First-principles data

According to r2SCAN, AmZnPO (R-3m) has a net spin moment of 1.50 Bohr magnetons per atom.
According to r2SCAN, Ca3Au4Si2 (#12) has an elastic stiffness C46 of 1.0 GPa.